Simulation summary

gamma-TiAl (space group P4/mmm)
functional: LDA
unit cell volume (2 atoms): 30.60 Å³
volume per atom: 15.30 Å³

Mn3B4 (space group Immm)
functional: PBEsol
unit cell volume (14 atoms): 108.2 Å³

Pt3Te8 (space group R-3)
functional: PBEsol
unit cell volume (hexagonal axes, 33 atoms): 809.6 Å³

SrNi2Sb2 (space group P4/nmm)
functional: r2SCAN
conventional cell volume (10 atoms): 206.5 Å³

Sn5Ge3Pb2 (space group Cm)
functional: PET-MAD-S 1.6 (machine-learned potential)
unit cell volume: 655.1 Å³
number of formula units Z: 2

RbO (space group P6_3/mmc)
functional: rev-vdW-DF2
volume of the conventional unit cell (8 atoms): 167.5 Å³
volume per atom: 20.93 Å³

Lu2O2S (space group P-3m1)
functional: r2SCAN+rVV10
unit-cell volume: 76.70 Å³
number of atoms in the cell: 5

Sc5SiS4 (space group I4/m)
functional: PBEsol
cell volume: 352.1 Å³
number of formula units Z: 2

rhombohedral perovskite CsGeI3
functional: B3LYP
remark: it relaxed far from the starting structure
cell volume (hexagonal axes): 764.4 Å³
number of atoms in the cell: 15

RuO4 (space group C2/c)
functional: r2SCAN+D3(BJ)
unit cell volume: 291.0 Å³
number of atoms in the cell: 20

LiLuO2 (space group I4_1/amd)
functional: PBEsol
cell volume V: 187.8 Å³
number of formula units Z: 4

Nb5VN3 (space group Cm)
functional: PET-OMat-S (machine-learned potential)
unit cell volume (18 atoms): 239.5 Å³

anatase TiO2 (space group I41/amd)
functional: r2SCAN0
cell volume (Z = 4): 134.0 Å³

HfCdGa2 (space group P4/mmm)
functional: r2SCAN
conventional cell volume: 71.71 Å³
number of formula units Z: 1

Sc3Sb2Te (space group Immm)
functional: r2SCAN+rVV10
volume of the conventional unit cell (12 atoms): 301.9 Å³
volume per atom: 25.16 Å³

Cu2GeS2Te (space group Imm2)
functional: HSE06
volume of the conventional unit cell: 255.0 Å³
number of formula units Z: 2

In2AlBi3 (space group P3m1)
functional: PBEsol
conventional cell volume (Z = 1): 215.4 Å³

LaIr3Si2 (space group Imma)
functional: r2SCAN
cell volume V (Z = 4): 399.1 Å³

CuMg2InSe4 (space group I-42m)
functional: r2SCAN
volume of the unit cell: 406.9 Å³
number of atoms in the cell: 16
volume per atom: 25.43 Å³

RbTlCu2H4 (space group F-43m)
functional: PET-OMat-S (machine-learned potential)
unit-cell volume (Z = 4): 460.7 Å³

Sr2In2S3 (space group I2_13)
functional: r2SCAN+rVV10
cell volume V (Z = 4): 748.4 Å³
volume per atom: 26.73 Å³

ScCu2 (space group I4/mmm)
functional: PET-OMat-S (machine-learned potential)
volume of the conventional unit cell (6 atoms): 90.89 Å³

RhZr2 (space group I4/mcm)
functional: PBEsol
volume of the conventional unit cell (12 atoms): 230.4 Å³
volume per atom: 19.20 Å³

Ca4MgIn3 (space group R-3m)
functional: r2SCAN
unit-cell volume (hexagonal axes): 689.3 Å³
number of atoms in the cell: 24

NiPd2O5 (space group P-1)
functional: r2SCAN+U
volume of the unit cell: 348.2 Å³
number of atoms in the cell: 32

Ti8AgZn3 (space group P4/mmm)
functional: r2SCAN
volume of the conventional unit cell (Z = 1): 196.0 Å³

SnAl7 (space group P4/mmm)
functional: optB86b-vdW
unit cell volume: 143.8 Å³
number of formula units Z: 1

InAl4AsPSb3 (space group Cm)
functional: HSE06
unit cell volume (20 atoms): 537.5 Å³
volume per atom: 26.87 Å³

SrBiAsO6 (space group P312)
functional: SG4
unit cell volume: 128.9 Å³
number of atoms in the cell: 9
volume per atom: 14.33 Å³

SrLaSn6 (space group R-3m)
functional: r2SCAN
unit cell volume (hexagonal axes): 1367 Å³
number of atoms in the cell: 48

VO2(R)
functional: PBEsol
volume of the unit cell: 57.66 Å³
number of atoms in the cell: 6

CdBeTe2 (space group I-42d)
functional: HSE06+D3
volume of the unit cell: 425.0 Å³
number of formula units Z: 4